Zr2Ni3Rh3 (Pmmm) by r²SCAN (remark: metallic, and in good metals electrons carry most of the heat) -> ratio of bulk to shear moduli (K/G) 2.00, longitudinal acoustic velocity 5.86 km s⁻¹, transverse elastic wave velocity v<sub>t</sub> 3.21 km s⁻¹, average acoustic velocity 3.57 km s⁻¹, Debye temperature 440 K, lower limit of lattice thermal conductivity 1.2 W/m·K
CO<sub>2</sub>-III, +1.5% (010) biaxial strain by r²SCAN+D3(BJ) -> frequency of the lowest Γ-point optical mode (negative values denote imaginary frequencies) 53.87 cm^-1